formula  space group  case  functional  result
Zr₂VSi  No. 86  -  r²SCAN  ρ 5.72 g/cm^3; formation energy ΔE_cp relative to the most competing phases 218 meV per atom; cohesive energy of the solid 5.58 eV atom⁻¹; electronic density of states at the Fermi level N(E_F) 0.62 per eV per atom
Sr2FeZrO6  P4/mmm  -  HSE06  theoretical energy gap for one spin direction 2.23 eV
Rb₃Au₃Zn₄  No. 164  -  the bands' velocities (r2SCAN, with PBEsol's spin-orbit correction)  unscreened free-carrier plasma energy (r2SCAN meta-GGA, any SOC correction included) 4.41 eV
Y₂Cr₄Ga₃C₃  No. 15  -  r²SCAN  bulk elastic modulus 128 GPa
Ca₃BeON₂  No. 123  -  HSE06  theoretical E_g (direct) 2.37 eV; theoretical band gap with SOC 2.28 eV
Mg₂Ru₃O₈  No. 12  -  r²SCAN  maximum local magnetic moment 1.21 μB; magnetic polarization J 0.00 T; ferromagnetic stabilization energy relative to the lowest competing magnetic order -29 meV per magnetic atom
RbPrTe₄  No. 125  at 300 K  r2SCAN+rVV10  median mean free path of heat carriers 18 nm; median phonon group velocity (heat-carrying modes) 1.6 km s⁻¹; median relaxation time of heat-carrying phonons 9.8 ps
CaPb₂Br₆  No. 12  freestanding sheet, 2 layers  MS1  directional harmonic mean hole mass ⟨1/m_h*⟩⁻¹ 2.969 m₀
Ta₂NbSi₆  No. 21  -  r²SCAN  unscreened plasma energy of the conduction electrons 3.57 eV; minimum unscreened plasma energy over polarizations 3.15 eV; lowest plasmon energy 21.00 eV; solar absorptance α_s (opaque) 50 %; daylight transmission at 10 nm thickness 18 %; width of the photon-energy range with hyperbolic dispersion 0.00 eV
La₃Mo₂O₁₀  No. 1  -  r2SCAN+U  magnetic polarization J 0.054 T
Mg₃In₂Sn₃  No. 71  -  SG4  mean atomic volume 24 Å³ per atom
Sr₃Ag₂As₄  No. 12  -  r2SCAN+rVV10  CIE 1976 lightness 70; a* -1; CIELAB yellow-blue coordinate b* -1; CIE 1976 a,b chroma 2